First-principles data

Pd8Al2Ge (palladium aluminum germanide) [C2/m, monoclinic] | r2SCAN | Pd 4d orbital occupancy per atom: 9.4 | barycentre of the filled part of the Pd 4d band referenced to the Fermi energy: -2.97 eV | Al 3p orbital occupancy per atom: 1.9 | barycentre of the filled part of the Al 3p band referenced to the Fermi energy: -3.86 eV | Ge 4s orbital occupancy per atom: 1.4 | barycentre of the filled part of the Ge 4s band referenced to the Fermi energy: -9.38 eV